First-principles data

formula	space group	system	method	result
Zr<sub>2</sub>CrMnCo<sub>2</sub>	Cmcm	-3% biaxial strain parallel to (100)	PBEsol+DMFT	largest local d moment surviving at long times in the paramagnet 0.880 μ_B; largest equal-time local magnetic moment of any d shell 2.157 μ_B; quasiparticle mass renormalisation 1.554
monoclinic Na2TlFeO4	No. 10	-	PBEsol+DMFT	largest local d moment surviving at long times in the paramagnet 4.747 μ_B; largest equal-time local magnetic moment of any d shell 4.770 μ_B